CaPd5 [P6/mmm] by DFT-r2SCAN => reflectance at a wavelength of 450 nm 56 %, reflectance at a wavelength of 550 nm 63 %, reflectance at a wavelength of 633 nm 66 %, reflectance at a wavelength of 650 nm 67 %
Sc4MgAgGa2 [R-3m] by DFT-r2SCAN => reflectance at a wavelength of 450 nm 49 %, reflectance at a wavelength of 550 nm 51 %, reflectance at a wavelength of 633 nm 54 %, reflectance at a wavelength of 650 nm 55 %
La4Ir2Br [R-3m] by r²SCAN+rVV10 => reflectance at a wavelength of 450 nm 30 %, reflectance at a wavelength of 550 nm 31 %, reflectance at a wavelength of 633 nm 41 %, reflectance at a wavelength of 650 nm 45 %
PdTi2S4 [Fd-3m] by DFT-r2SCAN => reflectance at a wavelength of 450 nm 35 %, reflectance at a wavelength of 550 nm 45 %, reflectance at a wavelength of 633 nm 55 %, reflectance at a wavelength of 650 nm 55 %
Pd7SnTe2 [I4/mmm] by DFT-r2SCAN => reflectance at a wavelength of 450 nm 43 %, reflectance at a wavelength of 550 nm 52 %, reflectance at a wavelength of 633 nm 61 %, reflectance at a wavelength of 650 nm 62 %
SrPt3Ge [I4mm] by DFT-r2SCAN => reflectance at a wavelength of 450 nm 51 %, reflectance at a wavelength of 550 nm 57 %, reflectance at a wavelength of 633 nm 58 %, reflectance at a wavelength of 650 nm 57 %
BaNiCuSi [P-6m2] by DFT-r2SCAN => reflectance at a wavelength of 450 nm 39 %, reflectance at a wavelength of 550 nm 48 %, reflectance at a wavelength of 633 nm 53 %, reflectance at a wavelength of 650 nm 54 %
La2IrSn4 [Amm2] by DFT-r2SCAN => reflectance at a wavelength of 450 nm 46 %, reflectance at a wavelength of 550 nm 47 %, reflectance at a wavelength of 633 nm 49 %, reflectance at a wavelength of 650 nm 49 %
Y6Rh2In [Immm] by DFT-r2SCAN => reflectance at a wavelength of 450 nm 49 %, reflectance at a wavelength of 550 nm 56 %, reflectance at a wavelength of 633 nm 53 %, reflectance at a wavelength of 650 nm 54 %
Ni7AlP2 [I4/mmm] by DFT-r2SCAN => reflectance at a wavelength of 450 nm 54 %, reflectance at a wavelength of 550 nm 58 %, reflectance at a wavelength of 633 nm 61 %, reflectance at a wavelength of 650 nm 62 %
Cu4Au2Al [I4/mmm] by DFT-r2SCAN => reflectance at a wavelength of 450 nm 51 %, reflectance at a wavelength of 550 nm 61 %, reflectance at a wavelength of 633 nm 71 %, reflectance at a wavelength of 650 nm 73 %
Rb2SbBr6 [Fm-3m] by r²SCAN+rVV10 => reflectance at a wavelength of 450 nm 14 %, reflectance at a wavelength of 550 nm 10 %, reflectance at a wavelength of 633 nm 12 %, reflectance at a wavelength of 650 nm 12 %
NbPd3Se4 [P-43m] by r²SCAN+rVV10 => reflectance at a wavelength of 450 nm 32 %, reflectance at a wavelength of 550 nm 25 %, reflectance at a wavelength of 633 nm 18 %, reflectance at a wavelength of 650 nm 17 %
SrPtAl [P213] by DFT-r2SCAN => reflectance at a wavelength of 450 nm 45 %, reflectance at a wavelength of 550 nm 50 %, reflectance at a wavelength of 633 nm 44 %, reflectance at a wavelength of 650 nm 44 %
Sc4Bi2SbSe [P2/m] by r²SCAN+rVV10 => reflectance at a wavelength of 450 nm 43 %, reflectance at a wavelength of 550 nm 41 %, reflectance at a wavelength of 633 nm 40 %, reflectance at a wavelength of 650 nm 40 %
BaMg2RhGa [P4/mmm] by DFT-r2SCAN => reflectance at a wavelength of 450 nm 48 %, reflectance at a wavelength of 550 nm 42 %, reflectance at a wavelength of 633 nm 39 %, reflectance at a wavelength of 650 nm 39 %